Compound & Symmetry & Case & Functional & Remark & Result \\
\hline
C$_5$MoSi$_2$Ti$_2$ & R3m, No. 160 & - & PBEsol & - & density of states N(E) averaged over approximately E$_F$ ± 0.4 eV 0.348 states/eV per atom \\
Heusler Co$_2$FeGe & Fm$\bar{3}$m, No. 225 & platinum replacing germanium (Pt$_\text{Ge}$), substituted fraction x = 1/8 & r2SCAN+rVV10 & - & density of states N(E) averaged over approximately E$_F$ ± 0.4 eV 0.342 states/eV per atom; spin polarization around the Fermi energy 0.32 %; total spin magnetic moment of the cell 46.61 μ_B; maximum local spin moment 3.101 μ_B \\
LaNbOP & P4/nmm, No. 129 & - & WC & - & density of states N(E) averaged over approximately E$_F$ ± 0.4 eV 0.398 states/eV per atom \\
N$_6$VW$_5$ & P3m1, No. 156 & - & TASK & - & density of states N(E) averaged over approximately E$_F$ ± 0.4 eV 0.647 states/eV per atom \\
Ba$_2$Nb$_5$O$_9$ & P4/mmm, No. 123 & (001) plane strained biaxially by +2% & PBEsol & - & density of states N(E) averaged over approximately E$_F$ ± 0.4 eV 0.215 states/eV per atom; strain energy 13.71 meV atom⁻¹; mean in-plane normal stress in the tension-positive convention 8.047 GPa \\
Ag$_3$BiSe$_4$ & Pc, No. 7 & - & r2SCAN & - & density of states N(E) averaged over approximately E$_F$ ± 0.4 eV 0.590 states/eV per atom; ΔE vs. I$\bar{4}$2m order 29.34 meV atom⁻¹ \\
NbS$_3$Se$_5$W$_3$ & P3m1, No. 156 & (0001) plane strained biaxially by -1% & GFN1-xTB (tight binding) & doubtful: it relaxed to a cell whose proportions differ from the given one's by over 8% & density of states N(E) averaged over approximately E$_F$ ± 0.4 eV 0.407 states/eV per atom; strain energy 2.143 meV atom⁻¹; mean in-plane normal stress in the tension-positive convention -1.997 GPa \\
Sn2Ge3 & Imm2 & - & SOGGA11 & - & density of states N(E) averaged over approximately E$_F$ ± 0.4 eV 0.168 states/eV per atom \\
4H(a)-Se$_2$Ta & - & platinum replacing tantalum (Pt$_\text{Ta}$) (site 1 of 3), substituted fraction x = 1/16 & optB86b-vdW & doubtful: the cells may differ in a second way, such as a distortion that only some of them made, so their differences needn't come from the stated change & density of states N(E) averaged over approximately E$_F$ ± 0.4 eV 0.540 states/eV per atom \\
AsAuLa & P6$_3$/mmc, No. 194 & platinum replacing gold (Pt$_\text{Au}$), substituted fraction x = 1/8 & HSE06 & - & density of states N(E) averaged over approximately E$_F$ ± 0.4 eV 0.518 states/eV per atom \\
S$_2$Se$_6$Te$_2$Ti$_5$ & P3m1, No. 156 & - & rVV10 & - & density of states N(E) averaged over approximately E$_F$ ± 0.4 eV 0.482 states/eV per atom; isotropic shear modulus μ (Hill approximation) 21.10 GPa; aggregate Young's modulus Y (VRH) 53.05 GPa; C$_{11}$ 101.6 GPa; C$_{12}$ 27.11 GPa; C$_{13}$ 15.43 GPa \\
PbSnZr$_6$ & P$\bar{6}$m2, No. 187 & 1/1 SL & r2SCAN+rVV10 & - & density of states N(E) averaged over approximately E$_F$ ± 0.4 eV 0.895 states/eV per atom \\